[DFT-r2SCAN] La4O4SeS2 [Amm2]: mean on-site force constant Φii of La = 187 N/m, mean on-site force constant Φii of O = 130 N/m, mean on-site force constant Φii of Se = 70 N/m, mean on-site force constant Φii of S = 104 N/m
[DFT-r2SCAN] Ge3SiO8 [P3_221]: mean on-site force constant Φii of Ge = 616 N/m, mean on-site force constant Φii of Si = 740 N/m, mean on-site force constant Φii of O = 340 N/m
[DFT-r2SCAN] Cs5Au3H [I4/mcm]: mean on-site force constant Φii of Cs = 19 N/m, mean on-site force constant Φii of Au = 21 N/m, mean on-site force constant Φii of H = 18 N/m
[DFT-r2SCAN] shortite Na2Ca2(CO3)3: mean on-site force constant Φii of Na = 59 N/m, mean on-site force constant Φii of Ca = 122 N/m, mean on-site force constant Φii of C = 908 N/m, mean on-site force constant Φii of O = 390 N/m
[DFT-r2SCAN] Sc3MgRu2 [P4/mmm]: mean on-site force constant Φii of Sc = 122 N/m, mean on-site force constant Φii of Mg = 54 N/m, mean on-site force constant Φii of Ru = 140 N/m